compound; space group; functional; result
F6K2MgPd; C2/m; rev-vdW-DF2; "volume of the conventional unit cell 305.2 Å³; number of atoms in the cell 20"
CoNi2Si4W2; Imm2; r²SCAN; "volume of the conventional unit cell 250.9 Å³; number of atoms in the cell 18"
Br6Na2Zr; P-31m; r²SCAN+rVV10; "volume of the conventional unit cell 273.1 Å³; number of atoms in the cell 9"
C2H12B2N2; P21/c; rVV10; "volume of the conventional unit cell 260.3 Å³; number of atoms in the cell 36"
MgZn4S5; Imm2; r²SCAN+rVV10; "volume of the conventional unit cell 399.0 Å³; number of atoms in the cell 20; volume per atom 19.95 Å³"
ReRh5Ni2; I4/mmm; PET-OMat-S (machine-learned potential); "volume of the conventional unit cell (16 atoms) 214.4 Å³; volume per atom 13.40 Å³"
ScTc4Zr; P-3m1; r²SCAN; "volume of the conventional unit cell 202.7 Å³; number of atoms in the cell 12"
AlBr6Ti; R-3; r²SCAN; "volume of the conventional unit cell (hexagonal axes) 625.4 Å³; number of atoms in the cell 24; volume per atom 26.06 Å³"
CaMnOSe; Cmc21; r²SCAN; "volume of the conventional unit cell 312.3 Å³; number of atoms in the cell 16"
Al5InN5P; P3m1; MACE-MPA-0 (machine-learned potential); "volume of the conventional unit cell 153.4 Å³; number of formula units Z 1; volume per atom 12.78 Å³"
α-Al2O3; R-3c; DFT-LDA; volume of the conventional unit cell (hexagonal axes, 30 atoms) 249.6 Å³
1T-HfS2; -; r²SCAN+rVV10; "volume of the conventional unit cell 67.11 Å³; number of atoms in the cell 3; volume per atom 22.37 Å³"